Calculated properties

With vdW-DF-C09, we obtain for Sr2Ag (Pnnm) a unit-cell volume of 240.0 Å³ and a number of atoms in the cell of 6.